Simulation summary

LaY2IrN (Cmcm)
functional: r²SCAN
volume of the unit cell (20 atoms): 432.8 Å³

Ba8RhAu2 (C2/m)
functional: r2SCAN+rVV10
volume of the conventional unit cell: 1106 Å³
number of atoms in the cell: 22
volume per atom: 50.28 Å³

InGa2PAs2 (Imm2)
functional: GFN1-xTB (tight binding)
conventional cell volume: 288.0 Å³
number of atoms in the cell: 12

C8H8Br4 (P2_1/c)
functional: r2SCAN+rVV10
unit cell volume: 516.4 Å³
number of formula units Z: 2
volume per atom: 12.91 Å³

zinc thioaluminate (Fd-3m)
functional: r²SCAN
cell volume V (56 atoms): 1005 Å³

WS2O (P6/mmm)
functional: PBEsol
unit cell volume (Z = 3): 271.2 Å³

BaInBi (Pnma)
functional: r2SCAN+rVV10
unit cell volume: 431.3 Å³
number of formula units Z: 4

WMoPt2 (Pmmm)
functional: PET-OMAD-S (machine-learned potential)
volume of the unit cell: 59.80 Å³
number of formula units Z: 1
volume per atom: 14.95 Å³

ZnBeVN3 (Cc)
functional: r2SCAN+rVV10
unit cell volume: 237.6 Å³
number of atoms in the cell: 24

Sc2Ni3Zn (P63/mmc)
functional: PET-OMat-S (machine-learned potential)
volume of the conventional unit cell: 172.3 Å³
number of formula units Z: 2

β-MgPd3 (Pm-3m)
functional: r²SCAN
unit cell volume: 60.76 Å³
number of atoms in the cell: 4

Rb2ScSe3 (Cmcm)
functional: r2SCAN+rVV10
volume of the conventional unit cell: 777.1 Å³
number of formula units Z: 4

CdHg2ZnTe4 (P-4m2)
functional: r²SCAN
volume of the unit cell: 268.6 Å³
number of formula units Z: 1

Sn2SSe3 (P3m1)
functional: PBE+D3(BJ)
cell volume V: 142.2 Å³
number of formula units Z: 1
volume per atom: 23.70 Å³

TaPt6Al (P4/mmm)
functional: r²SCAN
volume of the unit cell (Z = 1): 121.8 Å³

CsSnSeS2 (P-1)
functional: r2SCAN+rVV10
cell volume (Z = 2): 310.9 Å³

Gd6TaO12 (R-3)
functional: PBEsol
unit cell volume (hexagonal axes): 785.4 Å³
number of atoms in the cell: 57

Li3PdH3 (P4/mmm)
functional: r²SCAN
cell volume: 129.4 Å³
number of formula units Z: 2

TiCu2Al (Fm-3m)
functional: mBEEF
cell volume (16 atoms): 212.4 Å³

Zr2Fe3Ga (P63/mmc)
functional: SevenNet-l3i5 (machine-learned potential)
unit-cell volume (12 atoms): 179.9 Å³

MnCo2Rh3 (P4/mmm)
functional: r²SCAN
unit cell volume (12 atoms): 157.1 Å³

ZnRuAs (P-62m)
functional: MACE-MPA-0 (machine-learned potential)
unit cell volume: 136.7 Å³
number of atoms in the cell: 9
volume per atom: 15.19 Å³

La6VO12 (R-3)
functional: r²SCAN
conventional cell volume (hexagonal axes, Z = 3): 896.0 Å³

CoGeNS2 (P-3m1)
functional: r2SCAN+rVV10
conventional cell volume (10 atoms): 139.3 Å³

wurtzite CdTe (P63mc)
functional: PBEsol
unit cell volume (4 atoms): 137.4 Å³
volume per atom: 34.36 Å³

bismuth(III) selenide (Imm2)
functional: rev-vdW-DF2
volume of the unit cell: 305.2 Å³
number of formula units Z: 2

cadmium indium selenide (P-42m)
functional: r2SCAN+rVV10
volume of the unit cell: 200.1 Å³
number of atoms in the cell: 7

2H-copper gallium oxide
functional: PET-OMAD-S (machine-learned potential)
unit cell volume (Z = 2): 87.27 Å³

zircon-type yttrium chromate(V)
functional: revPBE
unit cell volume (Z = 4): 330.0 Å³
volume per atom: 13.75 Å³

Cu2ZnGeSe2S2 (Pmn2_1)
functional: HSE06
unit cell volume (16 atoms): 328.2 Å³
volume per atom: 20.51 Å³

cesium hexafluoroiodate(V) (R-3)
functional: PET-MAD-S 1.6 (machine-learned potential)
cell volume (hexagonal axes, Z = 3): 450.5 Å³

Nb2ZrTiO8 (I-42m)
functional: PBE
volume of the conventional unit cell: 261.4 Å³
number of atoms in the cell: 24